DFT results

DFT (r2SCAN) gives Ca$_3$AsTe (#139) a volume of the unit cell (Z = 4) of 587.4 Å³ and a volume per atom of 29.37 Å³.